ZrV6P4 (P-6m2)
functional: r2SCAN
mean Bader charge (Zr): 1.54 e
mean Bader charge (V): 0.88 e
mean Bader charge (P): -1.70 e

Ca2PtGa (R3m)
functional: r2SCAN+rVV10
mean Bader charge (Ca): 1.15 e
mean Bader charge (Pt): -2.07 e
mean Bader charge (Ga): -0.24 e

NiRh2F12 (P-1, triclinic)
functional: r2SCAN+U+rVV10
mean Bader charge (Ni): 1.57 e
mean Bader charge (Rh): 2.27 e
mean Bader charge (F): -0.51 e

TaNbMoRh (P4mm)
functional: r2SCAN
mean Bader charge (Ta): 0.92 e
mean Bader charge (Nb): 0.89 e
mean Bader charge (Mo): -0.55 e
mean Bader charge (Rh): -1.26 e

La8PtSe4S3 (R-3m, rhombohedral)
functional: r2SCAN+rVV10
mean Bader charge (La): 1.58 e
mean Bader charge (Pt): -2.09 e
mean Bader charge (Se): -1.46 e
mean Bader charge (S): -1.57 e

Ca4PBr5 (C2/m, monoclinic)
functional: r2SCAN+rVV10
mean Bader charge (Ca): 1.51 e
mean Bader charge (P): -2.03 e
mean Bader charge (Br): -0.80 e

Fe2AlGe (Pm-3m, cubic)
functional: r2SCAN
mean Bader charge (Fe): -0.80 e
mean Bader charge (Al): 1.79 e
mean Bader charge (Ge): -0.20 e

CaNb4O6 (P4/mmm, tetragonal)
functional: r2SCAN
mean Bader charge (Ca): 1.69 e
mean Bader charge (Nb): 1.57 e
mean Bader charge (O): -1.33 e

Li3TiF8 (Cmcm, orthorhombic)
functional: r2SCAN
mean Bader charge (Li): 0.92 e
mean Bader charge (Ti): 2.57 e
mean Bader charge (F): -0.67 e

Sc2Mn3Ru (P63/mmc, hexagonal)
functional: r2SCAN
mean Bader charge (Sc): 1.48 e
mean Bader charge (Mn): -0.37 e
mean Bader charge (Ru): -1.84 e

Ca2NiPd3As4 (P-4m2, tetragonal)
functional: r2SCAN
mean Bader charge (Ca): 1.45 e
mean Bader charge (Ni): 0.01 e
mean Bader charge (Pd): -0.48 e
mean Bader charge (As): -0.37 e

LiBi3S5 (C2/m, monoclinic)
functional: r2SCAN
mean Bader charge (Li): 0.91 e
mean Bader charge (Bi): 1.36 e
mean Bader charge (S): -1.00 e

Ca3RuC4 (C2/m, monoclinic)
functional: r2SCAN
mean Bader charge (Ca): 1.43 e
mean Bader charge (Ru): -0.65 e
mean Bader charge (C): -0.91 e

Ba2AgGaSe5 (Cmc21)
functional: r2SCAN+rVV10
mean Bader charge (Ag): 0.29 e
mean Bader charge (Ba): 1.44 e
mean Bader charge (Ga): 1.02 e
mean Bader charge (Se): -0.84 e

BaSr3Sn4O12 (Pm)
functional: r2SCAN
mean Bader charge (Ba): 1.57 e
mean Bader charge (Sr): 1.63 e
mean Bader charge (Sn): 2.59 e
mean Bader charge (O): -1.40 e

LaMg6Zn2 (P4/mmm, tetragonal)
functional: r2SCAN
mean Bader charge (La): 1.35 e
mean Bader charge (Mg): 0.53 e
mean Bader charge (Zn): -2.27 e

YSc2HfS6 (R3, rhombohedral)
functional: r2SCAN
mean Bader charge (Y): 2.01 e
mean Bader charge (Sc): 1.83 e
mean Bader charge (Hf): 2.20 e
mean Bader charge (S): -1.31 e

BaBi2 (P21/m, monoclinic)
functional: r2SCAN+rVV10
mean Bader charge (Ba): 1.23 e
mean Bader charge (Bi): -0.61 e

Ba2Cu4Zn5 (C2/m, monoclinic)
functional: r2SCAN
mean Bader charge (Ba): 1.18 e
mean Bader charge (Cu): -0.45 e
mean Bader charge (Zn): -0.12 e

Cs2Ag2Cl5 (P4/mmm, tetragonal)
functional: r2SCAN+rVV10
mean Bader charge (Cs): 0.87 e
mean Bader charge (Ag): 0.71 e
mean Bader charge (Cl): -0.63 e

In10GaSn4 (I4/m, tetragonal)
functional: r2SCAN
mean Bader charge (In): 0.18 e
mean Bader charge (Ga): -0.35 e
mean Bader charge (Sn): -0.36 e

Cu2GaCl6 (C2/m, monoclinic)
functional: r2SCAN+U+rVV10
mean Bader charge (Cu): 0.81 e
mean Bader charge (Ga): 1.65 e
mean Bader charge (Cl): -0.54 e

Ba8Cr3N8 (C2/m, monoclinic)
functional: r2SCAN
mean Bader charge (Ba): 1.30 e
mean Bader charge (Cr): 0.79 e
mean Bader charge (N): -1.59 e

BaAcPd2P2 (P-3m1)
functional: r2SCAN
mean Bader charge (Ba): 1.32 e
mean Bader charge (Ac): 1.84 e
mean Bader charge (Pd): -0.54 e
mean Bader charge (P): -1.04 e

LiOH (P4/nmm, tetragonal)
functional: r2SCAN+rVV10
mean Bader charge (Li): 0.89 e
mean Bader charge (O): -1.43 e
mean Bader charge (H): 0.55 e

Ca3Pd4In4 (Immm, orthorhombic)
functional: r2SCAN
mean Bader charge (Ca): 1.40 e
mean Bader charge (Pd): -1.14 e
mean Bader charge (In): 0.09 e

Ba2Mg3AuSn4 (P-4m2)
functional: r2SCAN
mean Bader charge (Ba): 1.23 e
mean Bader charge (Mg): 1.43 e
mean Bader charge (Au): -1.01 e
mean Bader charge (Sn): -1.43 e

Fr2CuF6 (I4/mmm, tetragonal)
functional: r2SCAN
mean Bader charge (Fr): 0.96 e
mean Bader charge (Cu): 1.81 e
mean Bader charge (F): -0.62 e

ZrPd9Bi2 (P4/mmm, tetragonal)
functional: r2SCAN
mean Bader charge (Zr): 1.83 e
mean Bader charge (Pd): -0.34 e
mean Bader charge (Bi): 0.61 e

ScZr2ZnO (P4/mmm, tetragonal)
functional: r2SCAN
mean Bader charge (Sc): 1.31 e
mean Bader charge (Zr): 0.93 e
mean Bader charge (Zn): -1.58 e
mean Bader charge (O): -1.61 e

Fe2IrB (Cmcm)
functional: r2SCAN
mean Bader charge (Fe): 0.54 e
mean Bader charge (Ir): -0.69 e
mean Bader charge (B): -0.40 e

MoNi4Pt3 (Immm)
functional: r2SCAN
mean Bader charge (Mo): 1.14 e
mean Bader charge (Ni): 0.20 e
mean Bader charge (Pt): -0.65 e